With DFT (r2SCAN), we obtain for CaCdAl₈O₁₄ (C2) a unit cell volume of 589.6 Å³, a number of atoms in the cell of 48 and a volume per atom of 12.28 Å³. Calculations on MgGeO3 (Cm) with MACE-MPA-0 (machine-learned potential) yield a unit cell volume (Z = 4) of 225.1 Å³. Calculations on Zn₂Nb₂Se₅ (P1) with r2SCAN+rVV10 yield a unit cell volume of 1592 Å³ and a number of atoms in the cell of 72. With SevenNet-0 (machine-learned potential), we obtain for SnSiO4 (C2221) a unit cell volume of 427.1 Å³ and a number of formula units Z of 4. With AM05, we obtain for FeRu (Pm-3m) a unit cell volume of 24.53 Å³, a number of formula units Z of 1 and a volume per atom of 12.27 Å³. With DFT (PBEsol), we obtain for ScZr₂N₃ (P6₃mc) a unit cell volume (12 atoms) of 138.8 Å³. With r2SCAN+D3(BJ), we obtain for HfZrTi₂Te₈ (P2/m) a unit cell volume of 344.2 Å³ and a number of formula units Z of 1. Calculations on MgW (Cmmm) with DFT (PBE) yield a unit cell volume of 68.71 Å³ and a number of formula units Z of 2. With vdW-DF-cx, we obtain for Pb₂PH (P3m1) a unit cell volume (Z = 1) of 94.30 Å³. With DFT (r2SCAN), we obtain for Ag₂AlSn₃Ge₃ (Imma) a unit cell volume (36 atoms) of 904.3 Å³. With r2SCAN+rVV10, we obtain for Na₂WSe₄ (Pnma) a unit cell volume of 807.2 Å³ and a number of atoms in the cell of 28. With hybrid DFT (HSE06), we obtain for Ti₅WO₁₃ (P-1) a unit cell volume (76 atoms) of 807.9 Å³ and a volume per atom of 10.63 Å³. With r2SCAN+rVV10, we obtain for Bi₃AsTe₃ (P2₁/m) a unit cell volume (14 atoms) of 467.9 Å³. With AM05, we obtain for TiNbMoGa (P4mm) a unit cell volume (Z = 1) of 62.90 Å³. With PET-MAD-S 1.6 (machine-learned potential), we obtain for ordered Hf₀.₂₅Zr₀.₂₅Ti₀.₅O₂ (Pm) a unit cell volume (12 atoms) of 130.1 Å³. Calculations on CaSnSSe (Pmm2) with DFT (r2SCAN) yield a unit cell volume (Z = 1) of 103.0 Å³.